Formula; Space group; System; Theory; Intraband plasma energy ħω_p [eV]
YNi4Cu8; #139; -; r2SCAN, from the optical spectrum; 3.96
Ca2La3N4; #12; wavelength: 633, thickness: 10; r2SCAN, from the optical spectrum; 1.64
Li2Cu4AlSi; #123; -; r2SCAN, from the optical spectrum; 7.59
C11b TaNi2; -; -; r2SCAN, from the optical spectrum; 4.25